Calculations on a bismuth atom occupying an aluminum lattice site (site 1 of 2) in D022 tantalum trialuminide (1 in 27) with HSE06 hybrid DFT yield a density of states within about 0.4 eV of the Fermi level of 0.192 states/eV per atom.